| Compound | Space group | Theory | Remark | Result |
|---|---|---|---|---|
| CuCd₂BS₄ | I4̄ | DFT (r2SCAN) | - | total spin moment 0.00 μB/formula unit |
| europium fluorochloride (EuClF) | Pnma | DFT (r2SCAN) | the magnetic order is undecided | M_tot 7.00 μB per formula unit |
| K₄SnTe₄ | P4̄2₁c | DFT (PBE) | - | net moment per formula unit 0.00 μB |
| Na₂Ni₇O₁₄ | P1̄ | r2SCAN+U | - | total magnetic moment 0.00 μB per formula unit |
| TiMoMnRu3Ga2 | Cmme | DFT (r2SCAN) | - | net moment 0.00 μB/formula unit |
| LiTiCl4 | Fmmm | r2SCAN+rVV10 | - | total magnetic moment per formula unit 0.00 μB |
| Ba₃SrIrO₆ | R3̄c | DFT (r2SCAN) | - | total spin moment 1.00 μB/formula unit |
| stannite Cu2ZnGeS4 | I-42m | r2SCANh | - | magnetic moment 0.00 μB per formula unit |
| OsZnGaGe | P42nm | DFT (r2SCAN) | - | total spin moment 0.00 μB/formula unit |
| B2 CoTi | Pm-3m | RPBE | doubtful | total spin moment per formula unit 0.90 μB |
| CuAl₃PN₅ | P4̄2₁m | DFT (r2SCAN) | - | magnetic moment 0.00 μB per formula unit |
| Al₄Rh₂O₉ | P6₃/mmc | hybrid DFT (HSE06) | - | net magnetic moment 0.00 μB/formula unit |
| YCo2In | P63/mmc | vdW-DF-cx | another spin order may be lower | magnetic moment per formula unit 1.72 μB |
| YbSn | P4/mmm | DFT (PBEsol) | - | total magnetic moment 0.00 μB per formula unit |
| ilmenite-type zinc metatitanate | R3̄ | HSE06+D3 | - | net moment 0.00 μB/formula unit |
| LaAl₄Si₃ | R3̄ | DFT (r2SCAN) | - | total spin moment 0.00 μB per formula unit |
| lithium chromium oxide (LiCrO₂) | C2/m | DFT (r2SCAN) | - | magnetic moment 0.00 μB per formula unit |
| Ag₆(TeO₆)(O₂) | P1̄ | r2SCANh | - | magnetic moment 0.00 μB per formula unit |
| AlTa₇O₁₉ | C2/m | hybrid DFT (HSE06) | - | total magnetic moment 0.00 μB/formula unit |
| Mg₇FeO₈ | P4/mmm | DFT (r2SCAN) | another spin order may be lower | net moment 4.0 μB/formula unit |
| BeSiO3 | Aem2 | HSEsol | - | magnetic moment 0.00 μB per formula unit |
| cobalt aluminide (CoAl) | P6₃/mmc | DFT (PBE) | another spin order may be lower | net moment 0.63 μB/formula unit |
| Na2LiMnF5 | Ima2 | r2SCAN+U | - | total magnetic moment 0.00 μB per formula unit |
| CsAuI₂Cl | I4/mmm | DFT (PBE) | - | M_tot 0.00 μB per formula unit |